AgO (P42/mmc) by r2SCAN => E_form -0.2 eV/atom; vs lab value: Ag2O2 (P21/c): formation enthalpy -5.8 kcal/mol (298 K)
LiScTiO4 (C2) by r2SCAN => E_form -3.3 eV/atom
TlIn3I3Br (Pm) by HSE06 => computed VBM–CBM gap 1.8 eV
ZrNb5Ga2 (P-4m2) by r2SCAN => mean atomic volume 18 A^3/atom
CdZn3O4 (P3m1), (11-20)-oriented surface, 8.2 Å film by r2SCAN => surface ionization potential (IP) 6.0 eV
CoAsO4 (Imma) by r2SCAN+U => E_form -1.2 eV/atom
NaNO3 (P2/c) by r2SCAN => magnetic moment per atom 0.0 μB/atom
Hf2TiN3 (P-3m1), on the lattice of Hf2ZrN3 by rev-vdW-DF2 => D(E) averaged from about 0.2 eV below to about 0.2 eV above EF 0.371 states/eV per atom